{"compound": "TeSeO₆", "space_group": "R3̄, no. 148", "system": "+2.4% strain along the [0001] axis, no transverse cell relaxation", "method": "AM05", "remark": "doubtful", "mean high-frequency relative permittivity": 6.309, "directionally averaged long-wavelength refractive index": 2.512}
{"compound": "NiIn(BO3)2", "space_group": "P-1", "method": "r2SCAN+U", "nickel 3d occupation number per atom": 8.0, "centre of gravity of the occupied Ni 3d states with respect to the top of the valence band [eV]": -3.29, "indium 5s occupation number per atom": 0.5, "centre of gravity of the occupied In 5s states with respect to the top of the valence band [eV]": -5.81, "indium 5p occupation number per atom": 0.7, "centre of gravity of the occupied In 5p states with respect to the top of the valence band [eV]": -4.29}
{"compound": "Ba-Ni compound BaNi", "space_group": "P6₃/mmc, no. 194", "method": "PBEsol+DMFT", "max. long-lived d moment (PM state) [μ_B]": 0.123, "largest instantaneous d-shell magnetic moment [μ_B]": 0.900, "m*/m_band": 1.403}
{"compound": "Pb₂SnS₂Te", "space_group": "P3̄m1, no. 164", "system": "uniaxial strain ∥ [0001]: +1.2%", "method": "DFT-HSE06", "unit-cell parameter a [Å]": 4.292, "lattice constant c [Å]": 10.69, "theoretical density [g cm⁻³]": 7.062, "mean nearest-neighbor separation [Å]": 3.012, "shortest Te–neighbor distance in the first coordination shell [Å]": 3.213, "distance from tellurium to the furthest atom in its first coordination sphere [Å]": 3.213}
{"compound": "LaY2TaO7", "space_group": "Cmcm", "system": "electrons", "method": "HSE06+SOC", "maximum power factor per unit relaxation time (PF/τ) at room temperature [×10¹⁰ W/(m K² s)]": 11, "maximum power factor per unit relaxation time (PF/τ) at 600 K [×10¹⁰ W/(m K² s)]": 20, "maximum power factor per unit relaxation time (PF/τ) at 900 K [×10¹⁰ W/(m K² s)]": 25}
{"compound": "Ba-Ag-In-Ga compound Ba₂Ag₄InGa₃", "space_group": "P4̄m2, no. 115", "method": "DFT-r2SCAN", "remark": "metallic, and in good metals electrons carry most of the heat", "speed of longitudinal sound waves [km s⁻¹]": 3.16, "transverse acoustic velocity [km s⁻¹]": 1.33, "average elastic wave velocity v_m [km s⁻¹]": 1.50, "Debye temperature θ_D [K]": 154, "minimum lattice thermal conductivity [W/m-K]": 0.39}
{"compound": "Er2NiAs2", "space_group": "P63/mmc", "system": "electrons", "method": "DFT-HSE06", "Seebeck coefficient (1e+18 cm⁻³ doping, 300 K) [uV/K]": -10, "Seebeck coefficient (1e+19 cm⁻³ doping, 300 K) [uV/K]": -10, "Seebeck coefficient (1e+20 cm⁻³ doping, 300 K) [uV/K]": -12, "Seebeck coefficient (1e+21 cm⁻³ doping, 300 K) [uV/K]": -18}
{"compound": "Ca-Au-Sn compound CaAuSn₂", "space_group": "Cmcm, no. 63", "method": "DFT-r2SCAN", "CIELAB lightness L*": 79, "redness (a*)": 1, "CIE b*": -4, "C*_ab": 4}
{"compound": "VCo2Pd", "space_group": "R-3m", "method": "DFT-r2SCAN", "Drude plasma frequency [eV]": 3.14, "root-mean-square Fermi velocity [×10⁵ m/s]": 2.87, "ρ_0 × λ [×10⁻¹⁶ Ω m²]": 17.2, "lowest Drude plasma frequency [eV]": 2.81, "maximum plasma frequency [eV]": 3.29, "best-axis ρλ [×10⁻¹⁶ Ω m²]": 15.7}
{"compound": "I-42d MgGeAs2(100) on P63/mmc Sc2O2S(0001)", "method": "r2SCAN+rVV10", "ideal work of separation (W_sep) [J/m^2]": 0.654, "shortest nearest-neighbor distance across the interface [Å]": 1.91, "interfacial dipole [eV]": 0.350}
{"compound": "Mn-Al-Pb compound MnAlPb", "space_group": "I4mm, no. 107", "method": "LDA+SOC", "density of states within about 0.2 eV of the Fermi energy [states/eV per atom]": 0.814, "max. atomic spin moment m_s [μ_B]": 2.862, "largest single-atom μ_orb (magnitude) [μ_B]": 0.067}
{"compound": "C₄H₈CoO₇", "space_group": "P1̄, no. 2", "method": "r2SCAN+U+rVV10 shifted to the HSE06 gap", "n_∞": 1.66, "optical dielectric constant": 2.74, "RI at 589 nm": 1.69, "long-wavelength refractive-index anisotropy": 0.252, "Δn at 589 nm": 0.296, "reciprocal dispersive power": 24}
{"compound": "Rh-Ir-Zn-In compound RhIrZnIn", "space_group": "F4̄3m, no. 216", "method": "DFT-r2SCAN", "4d-projected local density of states at the Fermi level per eV per rhodium atom": 0.41, "5d-projected local density of states at the Fermi level per eV per iridium atom": 0.41, "3d-projected local density of states at the Fermi level per eV per zinc atom": 0.012, "5s-projected local density of states at the Fermi level per eV per indium atom": 0.025, "5p-projected local density of states at the Fermi level per eV per indium atom": 0.13}
{"compound": "sodium niobium oxide (Na₂Nb₄O₁₁)", "space_group": "R3̄c, no. 167", "method": "DFT-r2SCAN", "average atomic basin volume of sodium from Bader analysis [Å³]": 9.3, "average atomic basin volume of niobium from Bader analysis [Å³]": 8.8, "average atomic basin volume of oxygen from Bader analysis [Å³]": 13.8}
{"compound": "CrCmO₄", "space_group": "I4₁22, no. 98", "method": "r2SCAN+U", "formation energy relative to the convex hull [meV atom⁻¹]": 0.0, "theoretical density [g cm⁻³]": 7.15, "total magnetic moment [μB per formula unit]": 8, "E_form (SOC) [eV atom⁻¹]": -2.662}
{"compound": "Mg-Ni-Cu-Zn compound MgNiCuZn", "space_group": "F4̄3m, no. 216", "system": "2.5 GPa", "method": "TM", "density of states within about 0.2 eV of the Fermi energy [states/eV per atom]": 0.410, "average electron speed at the Fermi level [10⁵ m/s]": 7.883}